compound & symmetry & theory & unit cell volume (Z = 2) [Å³] & volume per atom [Å³] \\
\hline
YLuAl2O6 & I-42m & MACE-MPA-0 (machine-learned potential) & 202.3 & 10.11 \\
tetragonal Zr6In4AlGa & I4/mmm, #139 & PET-OMAD-S (machine-learned potential) & 486.2 & 20.26 \\